Computed values

When electrons in InAl₂N₃ [Cmc2₁] is calculated with HSE06 with spin–orbit coupling, the thermopower S with 1e+18 carriers/cm³ at room temperature is -330 uV/K, the thermopower S with 1e+19 carriers/cm³ at room temperature is -149 uV/K and the thermopower S with 1e+20 carriers/cm³ at room temperature is -41 uV/K. When Y₅SnSe₅ [C2/m] is calculated with r²SCAN+rVV10, the product of resistivity and electron mean free path along the least favourable axis is 52.3 ×10⁻¹⁶ Ω m². When lutetium calcium oxyborate (Ca₄LuO(BO₃)₃) [Cm] is calculated with r2SCAN meta-GGA, the Ca-projected mean phonon frequency is 228 1/cm, the Lu-projected mean phonon frequency is 126 1/cm, the B-projected mean phonon frequency is 905 1/cm and the O-projected mean phonon frequency is 464 1/cm. We ran r²SCAN+rVV10 shifted to the HSE06 gap on Ag₂OF₃ [P1̄] and found that its refractive index extrapolated to infinite wavelength is 2.48, its high-frequency dielectric constant ε_∞ is 6.14, its long-wavelength refractive-index anisotropy is 1.230, its refractive-index anisotropy at 589 nm is 4.197 and its direct absorption edge (α = 1 μm⁻¹) is 1.84 eV. When NdNi2P2 [I4/mmm] is calculated with HSEsol, the theoretical energy gap is 0.00 eV. When Pb₂SbTaO₆ [R3̄] (at 6 GPa) is calculated with r2SCAN meta-GGA, the volume per atom is 14.0 Å³/atom. We ran SOGGA11 on BaAgGa₆ [P4/mmm] and found that its enthalpy of formation is -0.31 eV/atom. We ran r²SCAN+rVV10 on Ga₂TeSe₂ [I4₁md] (for T = 300 K) and found that its cutoff frequency for 50% of the phonon heat transport in 100 nm grains is 38 1/cm and its cutoff frequency for 90% of the phonon heat transport in 100 nm grains is 133 1/cm. When Lu₂GeO₅ [P2₁/c] is calculated with r2SCAN meta-GGA, the bulk-to-shear modulus ratio is 2.27, the longitudinal sound velocity is 5.12 km s⁻¹, the transverse elastic wave velocity v_t is 2.70 km s⁻¹, the average sound velocity is 3.02 km s⁻¹, the Debye temperature is 384 K and the theoretical minimum κ_L is 1.1 W/(m K). When C₂H₅O₃Re [P2₁/c] is calculated with r²SCAN+rVV10, the energy separation ΔE to the next valence band is 0.00 eV. We ran r²SCAN+rVV10 on stibnite antimony trisulfide and found that its G-modulus is 17 GPa and its Young's modulus is 42 GPa. We ran r2SCAN meta-GGA on Ag₇Ge [Fm3̄m] and found that its reflectivity for light of wavelength 450 nm is 77 %, its reflectivity for light of wavelength 550 nm is 81 %, its reflectivity for light of wavelength 633 nm is 84 % and its reflectivity for light of wavelength 650 nm is 84 %. We ran r²SCAN with HSE06 band edges on a hydrogen interstitial defect in WSb₂O₆ [P1̄] (in the growth regime where the defect forms most readily) and found that its defect formation energy of the +1 charge state for E_F at the valence band edge is -1.32 eV and its defect formation energy of the 0 charge state for E_F at the valence band edge is 1.11 eV. We ran PBE0 on hafnium-site yttrium adjacent to oxygen-site nitrogen in monoclinic hafnium oxide [P2₁/c] (remark: N_O(+5) may not be converged) and found that its pairing energy for N_O⁵⁺ + Y_Hf⁻ -> (N_O-Y_Hf)⁴⁺ (> 0 is attractive) is 1.40 eV. We ran r2SCAN meta-GGA on CuAlTeS [I212121] and found that its NN Al–S separation is 2.31 Å, its NN Cu–S separation is 2.35 Å and its NN Cu–Te separation is 2.57 Å. We ran r²SCAN+rVV10 on TaN (112̄0) (P6̄m2)/CaGe₂O₅ (101̄) (P1̄) (remark: this method failed a lab check: work of separation) and found that its W_sep is 3.10 J m⁻². We ran HSE06 hybrid DFT on the (100) surface of manganese metasilicate (MnSiO₃) [P2₁/c] (terminated by a half layer of Mn, with 2 O, O and Si beneath, from the bulk band edges) and found that its surface EA is 0.45 eV. When BaIn(AsO₄)₂ [C2/m] is calculated with r2SCAN meta-GGA, the NN As–O separation is 1.67 Å, the NN In–O separation is 2.14 Å and the NN Ba–O separation is 2.75 Å. When TiFeAs [P6̄2m] is calculated with r2SCAN meta-GGA, the magnetic moment is 0.00 μB per atom. When Y₃RhPd₂ [P4/mmm] is calculated with r2SCAN meta-GGA, the ω_p is 5.63 eV, the Fermi velocity v_F (rms) is 6.50 ×10⁵ m/s, the product of resistivity and mean free path is 11.0 ×10⁻¹⁶ Ω m², the minimum plasma frequency is 5.60 eV, the Drude plasma energy (maximum over directions) is 5.68 eV and the electrical resistivity times electron mean free path (ρ·λ) for transport along the best axis is 10.5 ×10⁻¹⁶ Ω m². We ran GGA-PBEsol on ScAsS [P4/nmm] and found that its lowest optical phonon frequency at Γ (imaginary shown as negative) is -125.3 1/cm. When V₂RhGa [P4/mmm] is calculated with r²SCAN with spin–orbit coupling, the m_orb(V) for M ∥ c is -0.017 Bohr magnetons and the μ_orb of V (spins ∥ a) is -0.017 Bohr magnetons. We ran r²SCAN shifted to the HSE06 gap on LaHoPdSe₃ [P2₁/m] (remark: 4f levels left out) and found that its theoretical absorption onset relative to the band gap is 0.73 eV, its direct absorption edge (α = 10 μm⁻¹) is 2.22 eV, its direct-transition absorption coefficient α(589 nm) is 7.9 per μm and its ideal solar cell efficiency for a 0.5 μm thick absorber with direct absorption only is 8.5 %. We ran r²SCAN+rVV10 on (N2H5)2(C6O4Cl2) [P21/c] and found that its main component V_zz of the EFG tensor at Cl is 34.0 ×10²¹ V/m², its electric field gradient asymmetry η at the chlorine nucleus is 0.08, its Cl quadrupolar coupling magnitude is 67.1 MHz and its highest nuclear quadrupole resonance frequency of chlorine is 33.6 MHz.